Simulation summary

Within r2SCANh, Pb2TiSnO6 (lead titanium tin oxide) (P4/mmm) is found to have a calculated bandgap energy of 2.92 eV.